Computed values

ScCoPdSn (F-43m)
functional: DFT-r2SCAN
absorption of a small sphere in water (400 to 700 nm): 15 μm²/μm³
absorption of a small sphere in water (700 to 1350 nm): 6.1 μm²/μm³

Pd3 Pt1 Zn4 (Pmmm, No. 47)
functional: DFT-r2SCAN
absorption of a small sphere in water (400 to 700 nm): 26 μm²/μm³
absorption of a small sphere in water (700 to 1350 nm): 4.5 μm²/μm³

oP10-CrB₄
functional: DFT-r2SCAN
absorption of a small sphere in water (400 to 700 nm): 8.6 μm²/μm³
absorption of a small sphere in water (700 to 1350 nm): 4.0 μm²/μm³

C1 Nb2 Sn1 (C2/m, No. 12)
functional: DFT-r2SCAN
absorption of a small sphere in water (400 to 700 nm): 13 μm²/μm³
absorption of a small sphere in water (700 to 1350 nm): 5.9 μm²/μm³